First-principles data

crystal, symmetry, functional, result
Cs2GeS4, "C2/m, monoclinic", r2SCAN+rVV10 and r2SCAN, dimensionless Fröhlich hole–phonon coupling constant 3.84; stabilisation energy of the hole polaron 79 meV; mean LO phonon frequency ω_LO 19 meV
BaCa4Se5, "C2/m, monoclinic", r2SCAN+rVV10 and r2SCAN, dimensionless Fröhlich hole–phonon coupling constant 1.94; stabilisation energy of the hole polaron 58 meV; effective mass of the hole polaron 1.0 m₀; mean LO phonon frequency ω_LO 29 meV
WMo2Se2S4, "P3m1, trigonal", r2SCAN+rVV10 and r2SCAN, dimensionless Fröhlich hole–phonon coupling constant 0.017; stabilisation energy of the hole polaron 0.61 meV; effective mass of the hole polaron 0.77 m₀
kermesite (Sb2OS2), -, r2SCAN+rVV10 and r2SCAN, dimensionless Fröhlich hole–phonon coupling constant 2.25; stabilisation energy of the hole polaron 81 meV; mean LO phonon frequency ω_LO 35 meV